First-principles data

| formula | symmetry | functional | result |
|---|---|---|---|
| La2TiPt4Sn3 | P-4m2 | r2SCAN | unit cell volume (Z = 1) 222.1 Å³ |
| RbKH2I4 | I422 | PBEsol0 | conventional cell volume (16 atoms) 562.0 Å³ |
| hexagonal CaIn₂ | P6₃/mmc | MACE-MPA-0 (machine-learned potential) | volume of the conventional unit cell (Z = 2) 163.2 Å³ |
| Na2(N3)Cl | C2/m | r2SCAN | unit cell volume (12 atoms) 206.4 Å³; volume per atom 17.20 Å³ |
| tetragonal Ag₃SbSe₄ | I-42m | r2SCAN+rVV10 | unit cell volume 434.1 Å³; number of formula units Z 2 |
| triclinic AgSc₃₁Se₃₂S₁₆ | P1 | r2SCANh | unit-cell volume (80 atoms) 1852 Å³; volume per atom 23.15 Å³ |
| ZrO2 | P42/nmc | r2SCAN | unit-cell volume (Z = 2) 67.78 Å³ |
| cubic Er₃GaO | Pm-3m | PET-OMat-S (machine-learned potential) | cell volume (5 atoms) 100.4 Å³ |
| rhombohedral GaTe | R-3m | HSE06+D3 | unit cell volume (hexagonal axes) 371.9 Å³; number of atoms in the cell 12 |
| rhombohedral Y₃N₂ | R-3m | r2SCAN+D4 | volume of the conventional unit cell (hexagonal axes) 275.4 Å³; number of atoms in the cell 15; volume per atom 18.36 Å³ |
| monoclinic NbReSe₄ | Pm | r2SCAN+D3(BJ) | conventional cell volume 124.7 Å³; number of formula units Z 1; volume per atom 20.79 Å³ |
| orthorhombic HfMnP | Pnma | PBE | volume of the unit cell 171.0 Å³; number of formula units Z 4; volume per atom 14.25 Å³ |
| B1 InN | - | HSE06 | cell volume (8 atoms) 99.80 Å³; volume per atom 12.47 Å³ |
| CaBeSi | F-43m | PBEsol | cell volume 239.0 Å³; number of formula units Z 4 |
| tetragonal CdIn₂SnAs₄ | I-42m | r2SCANh | volume of the conventional unit cell (Z = 2) 450.9 Å³ |
| monoclinic Ge₃Si₃N₈ | Pm | MACE-MPA-0 (machine-learned potential) | volume of the unit cell 162.1 Å³; number of formula units Z 1 |
| monoclinic CrPu₂VO₆ | P2₁/c | r2SCAN | unit cell volume (Z = 2) 230.8 Å³ |
| monoclinic Ru₃Ge₂ | P2₁/m | r2SCAN | unit cell volume 274.6 Å³; number of atoms in the cell 20 |
| triclinic Mn₂IrAl | P1 | r2SCAN | volume of the unit cell 292.0 Å³; number of atoms in the cell 20 |
| trigonal HgZnS₂ | P3m1 | PBEsol | conventional cell volume 177.9 Å³; number of formula units Z 2 |
| trigonal In₂BP₂As | P3m1 | LAK | volume of the conventional unit cell (Z = 1) 136.6 Å³ |
| SrPtZn | P-6m2 | r2SCAN | conventional cell volume (3 atoms) 70.80 Å³ |
| tetragonal Pd₂Au₂Al | I4/mmm | optB88-vdW | unit cell volume 159.9 Å³; number of formula units Z 2 |
| tetragonal Zr₂Ga | I4/mcm | PBE | cell volume V 245.6 Å³; number of atoms in the cell 12; volume per atom 20.47 Å³ |
| orthorhombic HfSnGe₂O₈ | Cmm2 | PBEsol | unit-cell volume 260.2 Å³; number of formula units Z 2; volume per atom 10.84 Å³ |
| rosiaite-type PbSb₂O₆ | - | revPBE | unit cell volume (9 atoms) 139.7 Å³ |
| Sr3RuO6 | C2/m | r2SCAN | unit cell volume 294.2 Å³; number of atoms in the cell 20; volume per atom 14.71 Å³ |
| CsCl-type ZrOs | - | r2SCAN | unit cell volume (Z = 1) 35.06 Å³; volume per atom 17.53 Å³ |
| rhombohedral RbPbF₃ | R3c | r2SCAN+rVV10 | cell volume V (hexagonal axes, 30 atoms) 596.7 Å³ |
| orthorhombic ScAlTe₂H₂ | Pmm2 | PBE | unit cell volume 108.5 Å³; number of formula units Z 1 |
| monoclinic Ag₂MgF₆ | P2₁/c | r2SCAN | volume of the conventional unit cell 241.6 Å³; number of formula units Z 2 |
| monoclinic MgTi₂Ge₂O₉ | C2/c | r2SCAN | unit cell volume (Z = 4) 553.3 Å³ |